| crystal | symmetry | system | functional | remark | result |
|---|---|---|---|---|---|
| UMgBa2S6 | P21/c | - | r2SCAN+rVV10 shifted to the HSE06 gap | - | refractive index along the b axis at 589 nm 2.82; n (λ = 589 nm, E at 15° to c) 2.83; n(589 nm) at 50° from the a axis 2.85 |
| NpSrO3 | Imma | - | r2SCAN+U | - | Sr-site V_zz -6.44 ×10²¹ V/m²; asymmetry parameter of the electric field gradient at Sr 0.64; Sr quadrupolar coupling constant C_Q (absolute value) 47.5 MHz; frequency of the uppermost Sr NQR line 7.65 MHz |
| MnTiGeO6 | P42nm | - | r2SCAN+U shifted to the HSE06 gap | - | computed absorption onset relative to the band gap 0.99 eV; optical absorption edge at 10 μm⁻¹ (direct transitions only) 3.54 eV; α_dir(589 nm) 0.00 per μm; ideal solar cell efficiency for a 0.5 μm thick absorber with direct absorption only 2.7 % |
| Co2CaBa2O6 | R-3m | - | r2SCAN+U | - | E_above_hull 82 meV atom⁻¹; D_calc 4.79 g/cm³ |
| CaScZnGa | F-43m | (110) surface, 7.3 Å film | r2SCAN+SOC | doubtful: it includes the strain energy of another functional's geometry | specific surface energy 1.0 J/m² |
| C6HBr2N3O6 | C2 | at p = 1.5 GPa | DD-RSH-CAM | - | computed smallest valence-to-conduction band gap at the same k-point 4.908 eV |
| MgZrTi3S8 | R-3m | - | r2SCAN meta-GGA | - | modulus of rigidity 35.4 GPa; Young's modulus E 86.6 GPa; Poisson's ratio σ 0.22; D_calc 3.25 g/cm³; K 49.5 GPa; elastic anisotropy index Aᵁ 1.0 |
| Nb5N6 | P63/mcm | at a temperature of 600 K | r2SCAN meta-GGA | metallic, and in good metals electrons carry most of the heat; by r2SCAN, their part is 4.7 W/(m K) at 300 K; the lattice part leaves out scattering by electrons, so may be too high | lattice thermal conductivity along the a axis 5.9 W/(m·K); κ_L,b 5.9 W/(m·K); c-axis phonon thermal conductivity k_ph 5.3 W/(m·K) |